Simulation summary

PET-OMat-S (machine-learned potential) gives Ta<sub>3</sub>IrO<sub>8</sub> (P2/m) a unit-cell volume (Z = 1) of 142.3 Å³ and a volume per atom of 11.86 Å³.
vdW-DF3-opt1 predicts that ScCdInO<sub>4</sub> (R3m) has a unit-cell volume (hexagonal axes, 21 atoms) of 286.8 Å³.
r2SCAN+rVV10 predicts that KRhP (P4/nmm) has a unit-cell volume (6 atoms) of 159.1 Å³.
r²SCAN predicts that MgAg<sub>2</sub>GeSe<sub>4</sub> (Fmm2) has a unit-cell volume of 826.8 Å³ and a number of atoms in the cell of 32.
r2SCAN+rVV10 predicts that Ga<sub>2</sub>Te<sub>5</sub> (I4/m) has a unit-cell volume (Z = 2) of 441.6 Å³.
vdW-DF3-opt2 gives HfTiAu (P4/nmm) a unit-cell volume of 110.0 Å³ and a number of atoms in the cell of 6.
r²SCAN predicts that Ba<sub>2</sub>Ga<sub>5</sub>Al<sub>3</sub> (P-4m2) has a unit-cell volume of 228.0 Å³, a number of formula units Z of 1 and a volume per atom of 22.80 Å³.
PBE+D3(BJ) predicts that 3R-NbS<sub>2</sub> has a unit-cell volume (hexagonal axes) of 166.3 Å³ and a number of atoms in the cell of 9.
vdW-DF-C09 predicts that PtNb<sub>2</sub>Te<sub>6</sub> (C2/m) has a unit-cell volume of 480.3 Å³, a number of formula units Z of 2 and a volume per atom of 26.68 Å³.
HISS predicts that Hf<sub>6</sub>MoCu (Pmmm) has a unit-cell volume (Z = 1) of 162.9 Å³.
GGA-PBE predicts that AgAsO<sub>3</sub> (R3m) has a unit-cell volume (hexagonal axes, 15 atoms) of 252.2 Å³.
WC predicts that Cu2GeSTe2 (Imm2) has a unit-cell volume of 285.9 Å³ and a number of formula units Z of 2.
GGA-PBE gives TiMoN<sub>2</sub> (P3m1) a unit-cell volume of 159.1 Å³ and a number of formula units Z of 4.
GGA-PBE gives AlGa4P4Sb (Cm) a unit-cell volume of 448.3 Å³ and a number of formula units Z of 2.
r2SCAN+D3(BJ) predicts that AgAl (P-6m2) has a unit-cell volume (2 atoms) of 32.24 Å³ and a volume per atom of 16.12 Å³.
r²SCAN gives La<sub>2</sub>NiCrO<sub>6</sub> (P-1) a unit-cell volume of 116.5 Å³ and a number of formula units Z of 1.